Sc5AuS8 in F-43m by HSE06 hybrid DFT => calculated band gap 1.83 eV
NpPtSb (neptunium platinum antimonide) in F-43m, no. 216 by r2SCAN meta-GGA => calculated band gap 0.14 eV